DFT results

With r²SCAN, we obtain for Sr3Pt2P4 (#12) a Re(ε) at 633 nm of 7.5 and an imaginary permittivity ε″ at 633 nm of 9.2.
Calculations on SrAgAl2 (#63) with r²SCAN yield a Re(ε) at 633 nm of 1.4 and an imaginary permittivity ε″ at 633 nm of 14.
Calculations on TaNiAs2 (P-3m1) with r²SCAN yield a Re(ε) at 633 nm of 2.4 and an imaginary permittivity ε″ at 633 nm of 25.
With r²SCAN, we obtain for YScW4 (F-43m) a Re(ε) at 633 nm of 6.7 and an imaginary permittivity ε″ at 633 nm of 30.
With r²SCAN, we obtain for HfCu4Ag (#216) a Re(ε) at 633 nm of -11 and an imaginary permittivity ε″ at 633 nm of 21.
Calculations on HfCrZn4 (#216) with r²SCAN yield a Re(ε) at 633 nm of 11 and an imaginary permittivity ε″ at 633 nm of 28.
Calculations on PuCm2O6 (#164) with r²SCAN+U yield a Re(ε) at 633 nm of 3.7 and an imaginary permittivity ε″ at 633 nm of 4.8.
With r²SCAN+rVV10, we obtain for NiCo2Te6 (P-31m) a Re(ε) at 633 nm of 0.76 and an imaginary permittivity ε″ at 633 nm of 21.
With r²SCAN+U, we obtain for NiBO3 (#167) a Re(ε) at 633 nm of 0.50 and an imaginary permittivity ε″ at 633 nm of 4.1.
With r²SCAN, we obtain for Ca4MgZn (P4/mmm) a Re(ε) at 633 nm of -9.6 and an imaginary permittivity ε″ at 633 nm of 4.3.
With r²SCAN, we obtain for PdAg6Au5 (C2/m) a Re(ε) at 633 nm of -10 and an imaginary permittivity ε″ at 633 nm of 6.6.
Calculations on Y5SiTe5 (#12) with r²SCAN+rVV10 yield a Re(ε) at 633 nm of 7.4 and an imaginary permittivity ε″ at 633 nm of 5.4.